Calculated properties

- TiRh5As (space group P4/mmm): r2SCAN unit-cell volume 102.4 Å³, number of formula units Z 1, volume per atom 14.63 Å³
- ZnIn2SnN4 (space group Pm): r2SCAN volume of the unit cell 117.1 Å³, number of formula units Z 1
- Ge2Te5 (space group C2/m): PBEsol cell volume (Z = 2) 415.1 Å³
- MgH2F4 (space group P21/c): r2SCAN+rVV10 volume of the conventional unit cell 128.1 Å³, number of formula units Z 2
- BaSrZr2O6 (space group Pmm2): LDA unit cell volume 141.3 Å³, number of formula units Z 1
- hexagonal diamond elemental tin (space group P63/mmc): LDA unit cell volume 134.1 Å³, number of atoms in the cell 4
- C6H6AgBF4N4 (space group Pc): r2SCAN+rVV10 cell volume 458.0 Å³, number of formula units Z 2, volume per atom 10.41 Å³
- LiInBr4 (space group Cmmm): LDA unit cell volume 311.3 Å³, number of atoms in the cell 12